DFT results

Crystal	Space group	Functional	DOS at the Fermi level [per eV per atom]
CaNi5In	R-3m	r²SCAN	0.63